Computed values

RbNaMg2As2 (space group P4mm)
functional: PET-OMat-S (machine-learned potential)
wavenumber of the lowest-lying optical phonon at the Brillouin zone centre (negative if imaginary): 68.48 cm^-1

rhombohedral AlInPSb (space group R3m, no. 160), -3.6% isotropic strain within the (0001) plane
functional: PBEsol
wavenumber of the lowest-lying optical phonon at the Brillouin zone centre (negative if imaginary): 42.56 cm^-1